First-principles data

Compound; Space group; Case; Functional; E_b^BSE (lowest singlet exciton) [eV]; E(first bright exciton) − E(S_1) [meV]; Energy difference ΔE between the first non-dark singlet state and the lowest singlet state [meV]; Total oscillator strength f_tot of the first bright exciton [per nm³]; f_osc (first bright exciton, optimal polarization) [per nm³]; Energy of the lowest singlet exciton relative to the lowest triplet [meV]
orthorhombic Bi₂GeO₅; Cmc2₁; -; the Bethe-Salpeter equation (on r2SCAN's bands); 0.259; 0.000; 0.000; 0.34; 1.0; 41.3
rhombohedral LiPaO₃; R3̄c; gap: G0W0; the Bethe-Salpeter equation (on r2SCAN's bands); 1.067; 319; 241; 0.13; 0.4; 211.2